Computed values

When BaSrTaNbO6 (F-43m) is calculated with PBEsol+DMFT, the electronic heat capacity coefficient is 8.57 mJ/(mol K²).
When orthorhombic La2Cu2Au3 (#63) is calculated with r2SCAN, the ΔE_hull is 43 meV atom⁻¹, the atomisation energy per atom is 4.30 eV/atom, the DOS at the Fermi level is 0.59 per eV per atom, the bare linear specific-heat coefficient γb is 9.80 mJ/(mol K²), the density is 10.84 g/cm3 and the formation enthalpy with spin-orbit coupling is -0.619 eV/atom.
When hexagonal La7Ni3 (#186) is calculated with r2SCAN, the entropy of lattice vibrations at 50 K is 116 J/(mol K), the entropy of lattice vibrations at 100 K is 253 J/(mol K), the entropy of lattice vibrations at 200 K is 415 J/(mol K), the entropy of lattice vibrations at 298 K is 512 J/(mol K), the entropy of lattice vibrations at 600 K is 685 J/(mol K) and the entropy of lattice vibrations at 1000 K is 812 J/(mol K).
When tetragonal In2GaAs3 (#119) is calculated with r2SCAN+rVV10, the entropy of lattice vibrations at 50 K is 31.8 J/(mol K), the entropy of lattice vibrations at 100 K is 82.8 J/(mol K), the entropy of lattice vibrations at 200 K is 163.8 J/(mol K), the entropy of lattice vibrations at 298 K is 218.4 J/(mol K), the entropy of lattice vibrations at 600 K is 319.8 J/(mol K) and the entropy of lattice vibrations at 1000 K is 396.0 J/(mol K).
When tetragonal Co4Pt5Cd (#123) is calculated with PBEsol+DMFT, the electronic heat capacity coefficient is 187.0 mJ/(mol K²).
We ran r2SCAN on Sc4Ag2InAl (R-3m) and found that its ΔE_hull is 10 meV atom⁻¹, its atomisation energy per atom is 3.88 eV/atom, its DOS at the Fermi level is 0.60 per eV per atom, its bare linear specific-heat coefficient γb is 11.36 mJ/(mol K²) and its density is 5.41 g/cm3.
We ran first-order quasi-harmonic phonons in HSE06 (with r2SCAN's k-mesh correction) on Ca2MgMoO6 (P21/c) and found that its average linear thermal expansion coefficient at room temperature (HSE06) is 10.5 ×10⁻⁶ K⁻¹, its mean linear thermal expansion coefficient from 300 to 1000 K calculated with HSE06 is 12.1 ×10⁻⁶ K⁻¹, its HSE06 Grüneisen parameter γ at room temperature is 1.61, its (∂P/∂T)_V at room temperature (HSE06) is 4.47 MPa/K, its B_Reuss at room temperature from HSE06 is 139.0 GPa and its constant-pressure heat capacity Cp at room temperature (HSE06) is 196 J/(mol K).
We ran r2SCAN on Sc2WRu5B2 (P4/mbm) and found that its ΔE_hull is 0.0 meV atom⁻¹, its atomisation energy per atom is 6.56 eV/atom, its DOS at the Fermi level is 0.60 per eV per atom, its bare linear specific-heat coefficient γb is 14.1 mJ/(mol K²), its density is 9.95 g/cm3 and its formation enthalpy with spin-orbit coupling is -0.569 eV/atom.
When tetragonal Zr2SnSb3 (#115) is calculated with r2SCAN, the ΔE_hull is 28 meV atom⁻¹, the atomisation energy per atom is 4.29 eV/atom, the DOS at the Fermi level is 0.33 per eV per atom, the bare linear specific-heat coefficient γb is 4.62 mJ/(mol K²), the density is 7.61 g/cm3 and the formation enthalpy with spin-orbit coupling is -0.580 eV/atom.
When orthorhombic Rh3Co4Pt (#25) is calculated with PBEsol+DMFT, the electronic heat capacity coefficient is 112.00 mJ/(mol K²).
When TiTa2NbC4 (P2/m) is calculated with r2SCAN, the ΔE_hull is 10 meV atom⁻¹, the atomisation energy per atom is 7.97 eV/atom, the DOS at the Fermi level is 0.32 per eV per atom, the bare linear specific-heat coefficient γb is 6.00 mJ/(mol K²), the density is 10.46 g/cm3 and the formation enthalpy with spin-orbit coupling is -0.783 eV/atom.
When tetragonal CaMg4Ag2 (#136) is calculated with r2SCAN, the ΔE_hull is 8 meV atom⁻¹, the atomisation energy per atom is 2.28 eV/atom, the DOS at the Fermi level is 0.39 per eV per atom, the bare linear specific-heat coefficient γb is 6.44 mJ/(mol K²) and the density is 3.69 g/cm3.
We ran r2SCAN on rhombohedral Sr3IrO6 (#148) and found that its entropy of lattice vibrations at 50 K is 19 J/(mol K), its entropy of lattice vibrations at 100 K is 64 J/(mol K), its entropy of lattice vibrations at 200 K is 156 J/(mol K), its entropy of lattice vibrations at 298 K is 230 J/(mol K), its entropy of lattice vibrations at 600 K is 385 J/(mol K) and its entropy of lattice vibrations at 1000 K is 508 J/(mol K).
When orthorhombic KLi2As (#59) is calculated with r2SCAN, the entropy of lattice vibrations at 50 K is 15.2 J/(mol K), the entropy of lattice vibrations at 100 K is 42.8 J/(mol K), the entropy of lattice vibrations at 200 K is 88.8 J/(mol K), the entropy of lattice vibrations at 298 K is 122.4 J/(mol K), the entropy of lattice vibrations at 600 K is 187.6 J/(mol K) and the entropy of lattice vibrations at 1000 K is 237.6 J/(mol K).
When Ti2C (Pnnm) (on the lattice of Sc2C) is calculated with PBEsol+DMFT, the electronic heat capacity coefficient is 7.467 mJ/(mol K²).
When Ca2LaPt2PdGe3 (Amm2) (on the lattice of Ca2LaPt2PdSn3) is calculated with PBEsol+DMFT, the electronic heat capacity coefficient is 11.502 mJ/(mol K²).